First-principles data

Within r2SCAN, Rb$_{2}$Na$_{3}$Br$_{5}$ in C2/m (uniaxially strained by +1% along [001], zero transverse strain) (remark: doubtful: differences from other cells or methods may come from unequal k-meshes, smearings or other settings) is found to have a shortest distance from Na to its first shell of neighbours of 2.853 Å and a longest distance from Na to its first shell of neighbours of 3.070 Å.